Crystal	Space group	Functional	Remark	Result
Rb₂Li₂SiO₄	P1̄	DFT (r2SCAN)	-	cell volume V 270.7 Å³; number of atoms in the cell 18
yellow-phase caesium lead iodide	-	DFT (PBEsol)	-	cell volume V (20 atoms) 874.4 Å³
Ce3CoSn	Pm-3m	optB86b-vdW+U	-	cell volume V 131.7 Å³; number of formula units Z 1; volume per atom 26.35 Å³
Hg5In5Sb6Te4	P-4m2	DFT (PBE)	-	cell volume V (20 atoms) 732.0 Å³
InGa₄P₄Sb	Imm2	DFT (PBEsol)	-	cell volume V 450.2 Å³; number of formula units Z 2; volume per atom 22.51 Å³
TiVO₄	Pmn2₁	vdW-DF	-	cell volume V 128.3 Å³; number of atoms in the cell 12
Sr₄SeS₃	C2/m	DFT (r2SCAN)	-	cell volume V 454.2 Å³; number of formula units Z 2
BaSr₂Ca₃	P4/mmm	hybrid DFT (HSE06)	-	cell volume V (6 atoms) 313.6 Å³
PbZrO₄	P2₁	DFT (r2SCAN)	-	cell volume V 152.6 Å³; number of formula units Z 2
MnFCl	F4̄3m	PBE+U	not the ground state	cell volume V (Z = 4) 203.2 Å³
Ni₂Ir	Immm	DFT (r2SCAN)	-	cell volume V (Z = 2) 71.94 Å³
Be₁₂BC₅	P3̄m1	DFT (PBEsol)	-	cell volume V (18 atoms) 123.3 Å³
Ba₂ZnB₂O₆	R3̄m	MACE-MPA-0+D3(BJ) (machine-learned potential)	-	cell volume V (hexagonal axes, Z = 3) 425.0 Å³; volume per atom 12.88 Å³
MgNi₂In	P6₃/mmc	TPSS	-	cell volume V (8 atoms) 120.7 Å³
Cu₂MgGeSe₄	I4̄	DFT (PBEsol)	-	cell volume V (Z = 2) 355.8 Å³
VMoTaO6	P42nm	DFT (r2SCAN)	not the ground state	cell volume V (Z = 2) 200.2 Å³
GaAl₅As₆	Pmm2	DFT (r2SCAN)	-	cell volume V 274.3 Å³; number of formula units Z 1; volume per atom 22.86 Å³
CsRb₂	I4/mmm	DFT (r2SCAN)	-	cell volume V 622.9 Å³; number of formula units Z 2; volume per atom 103.8 Å³
ordered Ga₀.₆Al₀.₄As	Imm2	DFT (PBE)	-	cell volume V (20 atoms) 476.6 Å³
YNi₅Zn₇	Imm2	DFT (r2SCAN)	-	cell volume V (26 atoms) 349.2 Å³
PbMg₂O₄	Imma	DFT (r2SCAN)	-	cell volume V (Z = 4) 344.7 Å³
U₃SbO₄	P4/mmm	DFT (r2SCAN)	-	cell volume V 138.3 Å³; number of atoms in the cell 8; volume per atom 17.29 Å³
Al3InSe4	Pm-3m	TM	-	cell volume V 167.3 Å³; number of formula units Z 1
Pt₅Cu	P6̄m2	PET-OMat-S (machine-learned potential)	-	cell volume V (Z = 1) 90.81 Å³; volume per atom 15.13 Å³